Calculated properties

rhombohedral RbTmO2(10-14) deposited on cubic LaAlO3(110) by r2SCAN+rVV10 → W_sep 0.939 J m⁻², shortest nearest-neighbour distance across the interface 2.23 Å, interfacial dipole energy -2.18 eV